Ca2NiRuSi2 (P-4m2) was studied in r2SCAN, where its quadrupole coupling size (Ni) equals 5.51 MHz, its highest NQR line (Ni) equals 2.75 MHz, its field gradient Vzz (Ru) equals -1.14 ×10²¹ V/m², its field gradient's asymmetry (Ru) equals 0.00, its quadrupole coupling size (Ru) equals 12.7 MHz and its highest NQR line (Ru) equals 3.82 MHz.
Within r2SCAN, Zr3PdPt2Zn2Al (Amm2) is found to have a quadrupole coupling size (Zn) of 5.31 MHz, a highest NQR line (Zn) of 1.45 MHz, a field gradient's asymmetry (Al) of 0.99, a quadrupole coupling size (Al) of 1.86 MHz and a highest NQR line (Al) of 0.492 MHz.
trigonal strontium palladium platinum germanide SrPdPt2Ge2 (P-3m1) was studied in r2SCAN, where its quadrupole coupling size (Pd) equals 43.3 MHz, its highest NQR line (Pd) equals 13.0 MHz, its field gradient Vzz (Ge) equals 8.01 ×10²¹ V/m², its field gradient's asymmetry (Ge) equals 0.00, its quadrupole coupling size (Ge) equals 38.0 MHz and its highest NQR line (Ge) equals 6.33 MHz.
NaLi6SbO6 (R-3m) was studied in r2SCAN, where its quadrupole coupling size (Li) equals 0.195 MHz, its highest NQR line (Li) equals 0.099 MHz, its field gradient Vzz (Sb) equals 3.12 ×10²¹ V/m², its field gradient's asymmetry (Sb) equals 0.00, its quadrupole coupling size (Sb) equals 40.9 MHz and its highest NQR line (Sb) equals 12.3 MHz.
Sc2Rh5AlB2 (P4/mbm) was studied in r2SCAN, where its quadrupole coupling size (Al) equals 4.82 MHz, its highest NQR line (Al) equals 1.45 MHz, its field gradient Vzz (B) equals -0.27 ×10²¹ V/m², its field gradient's asymmetry (B) equals 0.78, its quadrupole coupling size (B) equals 0.266 MHz and its highest NQR line (B) equals 0.146 MHz.
Within r2SCAN, hexagonal Sc-Pd-Al compound Sc3Pd3Al2 (P63/mcm) is found to have a quadrupole coupling size (Pd) of 152 MHz, a highest NQR line (Pd) of 44.8 MHz, a field gradient Vzz (Al) of 0.13 ×10²¹ V/m², a field gradient's asymmetry (Al) of 0.00, a quadrupole coupling size (Al) of 0.453 MHz and a highest NQR line (Al) of 0.136 MHz.
rhombohedral actinium zinc cobalt oxide Ac2ZnCoO6 (R-3) was studied in r²SCAN+U, where its quadrupole coupling size (O) equals 6.38 MHz and its highest NQR line (O) equals 1.91 MHz.
Within r2SCAN, hexagonal La-Co-In compound La3Co2In3 (P-62m) is found to have a quadrupole coupling size (Co) of 21.0 MHz, a highest NQR line (Co) of 4.29 MHz, a field gradient Vzz (In) of -11.1 ×10²¹ V/m², a field gradient's asymmetry (In) of 0.58, a quadrupole coupling size (In) of 208 MHz and a highest NQR line (In) of 33.7 MHz.
Sc6Ge2BiTe3 (C2/m) was studied in r2SCAN, where its quadrupole coupling size (Bi) equals 42.0 MHz and its highest NQR line (Bi) equals 7.00 MHz.
Within r²SCAN+rVV10, orthorhombic manganese hafnium selenide MnHfSe3 (Ama2) is found to have a quadrupole coupling size (Hf) of 376 MHz and a highest NQR line (Hf) of 80.3 MHz.
orthorhombic lanthanum chromium selenide LaCrSe3 (Pnma) was studied in r2SCAN, where its quadrupole coupling size (Cr) equals 6.25 MHz and its highest NQR line (Cr) equals 3.32 MHz.
hexagonal calcium cobalt nitride Ca6CoN5 (P63/mcm) was studied in r2SCAN, where its quadrupole coupling size (Co) equals 136 MHz and its highest NQR line (Co) equals 29.2 MHz.
Within r²SCAN+rVV10, trigonal sodium lithium osmium bromide NaLiOsBr6 (P-31c) is found to have a quadrupole coupling size (Li) of 0.013 MHz, a highest NQR line (Li) of 0.006 MHz, a field gradient Vzz (Br) of 38.5 ×10²¹ V/m², a field gradient's asymmetry (Br) of 0.35, a quadrupole coupling size (Br) of 287 MHz and a highest NQR line (Br) of 147 MHz.
tetragonal Sc-Os-Zn compound Sc2OsZn (P4/mmm) was studied in r2SCAN, where its quadrupole coupling size (Zn) equals 1.54 MHz and its highest NQR line (Zn) equals 0.461 MHz.
Within r2SCAN, tetragonal cesium sodium uranium oxide CsNaU2O7 (P4/mmm) is found to have a quadrupole coupling size (Na) of 0.444 MHz, a highest NQR line (Na) of 0.222 MHz, a field gradient Vzz (U) of 30.1 ×10²¹ V/m² and a field gradient's asymmetry (U) of 0.00.
CsSrPuBr6 (P-31c) was studied in r²SCAN+U, where its quadrupole coupling size (Sr) equals 7.63 MHz, its highest NQR line (Sr) equals 1.26 MHz, its field gradient Vzz (Br) equals 7.57 ×10²¹ V/m², its field gradient's asymmetry (Br) equals 0.85, its quadrupole coupling size (Br) equals 56.5 MHz and its highest NQR line (Br) equals 31.5 MHz.